Simulation summary

compound & space group & system & functional & remark & result \\
\hline
silver ruthenium sulfide (Ag₃RuS₈) & #1 & - & derived from the RPA on formation and cohesion (on r2SCAN's orbitals) & - & formation energy per sulfur atom in the random phase approximation 0.01 eV \\
RbGa3O5 & Pmma & interstitial H & a hydrogen-like model (on r2SCAN's band mass) & a hydrogen-like estimate & depth of the donor charge transition level from the CBM 0.04 eV; distance of the deepest charge transition level from the closer band edge 0.04 eV \\
Bi₂Se₂S & #160 & H in an interstitial position, at the allowed chemical potentials that minimize its formation energy & r2SCAN+rVV10 with HSE06 band edges & - & defect formation energy at mid-gap 0.69 eV \\
SrPd2Al3 & Cmcm & - & r²SCAN & - & bulk modulus K 88 GPa \\
Ag2ZnF8 & P4/mcc & - & r²SCAN & - & bulk modulus K 43 GPa \\
In₂S (indium(I) sulfide) & #166 & - & GGA-PBEsol & - & lowest zone-center optical phonon frequency (negative if imaginary) 50.56 cm-1 \\
Si2Te3S & Cm & (20-1) surface, ending in Te over Te and 2 Si, from the bulk band edges & r2SCAN+rVV10 & - & surface electron affinity χ 4.3 eV \\
strontium nickel phosphide (SrNi₂P₂) & #139 & - & r²SCAN & - & a-axis resistivity at 300 K 24 μΩ cm; c-axis resistivity at 300 K 64 μΩ cm \\